DFT results

r²SCAN run on CoPd2Sb8 (P-1) finished: V/N = 24 Å³/atom
r²SCAN run on La7Mg3Rh2 (Cm) finished: V/N = 30 Å³/atom
GGA-PBEsol run on TaNbPt2 (C2/m, #12), +2.4% equibiaxial strain in (001) finished: V/N = 16 Å³/atom
PET-MAD-S 1.6 (machine-learned potential) run on Ta4MoC4 (I4/m, #87) finished: V/N = 12 Å³/atom
r²SCAN run on double perovskite Ba2MgTeO6 finished: V/N = 13 Å³/atom
r²SCAN run on Hf6RuTe2 (P-62m) finished: V/N = 21 Å³/atom
r²SCAN run on Zr3Ti2Al4 (C2/m, #12) finished: V/N = 19 Å³/atom
r²SCAN run on CeClF3 (C2/m) finished: V/N = 18 Å³/atom
HSE run on AgAu2In (Cmc21) finished: V/N = 19 Å³/atom
r²SCAN run on Sr2Au3In2 (Cmcm) finished: V/N = 26 Å³/atom
r²SCAN run on HfZrVNi (P4mm) finished: V/N = 17 Å³/atom
optB88-vdW run on Pt5Cd (P4/mmm, #123) finished: V/N = 16 Å³/atom